Calculated properties

O8 Rb1 Se2 Y1 (P-3, no. 147) by r2SCAN meta-GGA -> conventional cell volume (12 atoms) 213.7 Å³
In3 O6 Sc1 (P-6m2, no. 187) by HSE06 hybrid DFT -> cell volume V 131.1 Å³, number of atoms in the cell 10
YCrPoO6 (P-31c) by r2SCAN meta-GGA -> conventional cell volume 232.0 Å³, number of atoms in the cell 18
La1 Li1 O1 Se1 (P4/nmm, no. 129) by r²SCANh -> cell volume V (8 atoms) 151.7 Å³
Sc1 Sn1 Te1 (P4/nmm, no. 129) by DFT-LDA -> cell volume 140.8 Å³, number of formula units Z 2, volume per atom 23.46 Å³
Ca2 S1 Se1 (R3m, no. 160) by WC -> unit-cell volume (hexagonal axes) 291.4 Å³, number of formula units Z 3, volume per atom 24.28 Å³
La1 O6 Sr3 V1 (C2/c, no. 15) by PBE+U -> volume of the unit cell (44 atoms) 675.8 Å³
ordered Cd0.5Zn0.5Rh (Fm-3m, no. 225) by PET-OMAD-S (machine-learned potential) -> cell volume 233.8 Å³, number of atoms in the cell 16, volume per atom 14.61 Å³